Q: What does DFT (PBE) give for B1 niobium carbide?
A: The unit cell volume is 90.89 Å³ and the number of formula units Z is 4.

Task: estimate the r2SCAN+D4 result for GeAs₂S (Pmmn, no. 59).
Answer: unit cell volume (Z = 2) 182.4 Å³

Q: What does r2SCAN+rVV10 give for InSb₂Se₄Cl (C2/m, no. 12)?
A: The volume of the unit cell (16 atoms) is 416.2 Å³ and the volume per atom is 26.01 Å³.

Task: estimate the DFT (PBEsol) result for Ni₃In (I4/mmm, no. 139).
Answer: unit cell volume 99.75 Å³, number of formula units Z 2 and volume per atom 12.47 Å³

Task: estimate the DFT (PBEsol) result for Ir₂Rh (I4/mmm, no. 139).
Answer: unit cell volume 83.35 Å³ and number of atoms in the cell 6

Task: estimate the optB86b-vdW result for CdI2-type TiCl2 (P-3m1).
Answer: unit cell volume 58.86 Å³ and number of formula units Z 1

Q: What does DFT (LDA) give for MgLu₂HfO₆ (R3̄, no. 148)?
A: The cell volume V (hexagonal axes) is 360.4 Å³, the number of formula units Z is 3 and the volume per atom is 12.01 Å³.

Q: What does DFT (r2SCAN) give for lithium orthosilicate (Cmcm, no. 63)?
A: The volume of the unit cell is 321.1 Å³ and the number of formula units Z is 4.

Q: What does r2SCAN+rVV10 give for InMo₃Te₃ (P6₃/m, no. 176)?
A: The unit cell volume is 354.8 Å³ and the number of formula units Z is 2.

Q: What does DFT (r2SCAN) give for YIn₂ (P6/mmm, no. 191)?
A: The unit cell volume (3 atoms) is 75.51 Å³.

Task: estimate the DFT (PBEsol) result for chalcopyrite CuBSe₂.
Answer: cell volume (Z = 4) 265.7 Å³

Task: estimate the DFT (r2SCAN) result for LiCuP2O6 (C2/c).
Answer: unit cell volume 439.2 Å³ and number of atoms in the cell 40

Task: estimate the DFT (PBEsol) result for AgAl (P3m1, no. 156).
Answer: unit cell volume (Z = 2) 65.30 Å³ and volume per atom 16.32 Å³

Task: estimate the DFT (r2SCAN) result for PbAl₂TiO₆ (C2/c, no. 15).
Answer: unit cell volume (Z = 4) 536.3 Å³

Task: estimate the AM05 result for Sr₂ZnO₃ (Immm, no. 71).
Answer: volume of the unit cell 178.6 Å³ and number of formula units Z 2

Task: estimate the DFT (PBEsol) result for Zr₂AlB (R3̄m, no. 166).
Answer: cell volume (hexagonal axes) 213.2 Å³ and number of atoms in the cell 12

Q: What does Stillinger-Weber (force field) give for wurtzite cadmium sulfide?
A: The cell volume is 99.33 Å³, the number of atoms in the cell is 4 and the volume per atom is 24.83 Å³.

Task: estimate the DFT (PBEsol) result for Mn2CoIn (F-43m) (remark: doubtful).
Answer: cell volume V (16 atoms) 211.5 Å³ and volume per atom 13.22 Å³

Task: estimate the DFT (r2SCAN) result for Mo₅Si₃C (P6₃/mcm, no. 193).
Answer: cell volume V (Z = 2) 238.7 Å³

Task: estimate the DFT (PBEsol) result for Ti₂Si (P6̄2m, no. 189).
Answer: volume of the unit cell (Z = 3) 138.0 Å³

Task: estimate the DFT (PBEsol) result for Hg₃S₂Se (Imm2, no. 44).
Answer: unit-cell volume (Z = 2) 317.6 Å³ and volume per atom 26.46 Å³

Task: estimate the DFT (PBEsol) result for BiGaO₃ (Cm, no. 8).
Answer: conventional cell volume (10 atoms) 129.0 Å³

Q: What does DFT (LDA) give for Ag₄HfSe₂S₂ (P4̄2₁m, no. 113)?
A: The volume of the unit cell is 409.3 Å³ and the number of atoms in the cell is 18.

Q: What does DFT (r2SCAN) give for LaPt3Ga2 (P6/mmm)?
A: The volume of the conventional unit cell (6 atoms) is 109.8 Å³.